Simulation summary

Task: estimate the r2SCAN+rVV10 result for Sr3Tm2UP6 (C2/m).
Answer: unit-cell volume (24 atoms) 593.5 Å³ and volume per atom 24.73 Å³

Q: What does r2SCAN give for MoCo (R3̄m)?
A: The volume of the unit cell (hexagonal axes, 78 atoms) is 1013 Å³ and the volume per atom is 12.99 Å³.

Q: What does r2SCAN+rVV10 give for Li₂CuAlP₂ (I4̄2d)?
A: The cell volume (24 atoms) is 354.2 Å³.

Task: estimate the HSE06 result for cadmium titanate (I4/mcm).
Answer: unit cell volume 220.7 Å³ and number of formula units Z 4

Q: What does LDA give for Ti₃W (Pm3̄n)?
A: The volume of the conventional unit cell is 124.7 Å³, the number of formula units Z is 2 and the volume per atom is 15.58 Å³.

Task: estimate the PET-OMAD-S (machine-learned potential) result for Ca₂InN (Cmcm).
Answer: conventional cell volume 342.3 Å³ and number of formula units Z 4

Q: What does LDA give for GeTa₂C₂Sn (P3m1)?
A: The volume of the unit cell is 98.22 Å³, the number of formula units Z is 1 and the volume per atom is 16.37 Å³.

Q: What does SevenNet-l3i5 (machine-learned potential) give for SrRhSn (P4/nmm)?
A: The unit cell volume (6 atoms) is 163.6 Å³.

Q: What does PBE give for HgZnSSe (R3m)?
A: The conventional cell volume (hexagonal axes) is 304.7 Å³ and the number of formula units Z is 3.

Q: What does r2SCAN+rVV10 give for CaZnSb₂ (I4/mmm)?
A: The volume of the conventional unit cell is 405.4 Å³ and the number of formula units Z is 4.

Task: estimate the PBEsol result for Ta2WCo9 (R-3m).
Answer: conventional cell volume (hexagonal axes) 409.2 Å³ and number of formula units Z 3

Q: What does PBEsol give for Rb2SbCl6 (Fm-3m)?
A: The unit cell volume (36 atoms) is 1034 Å³.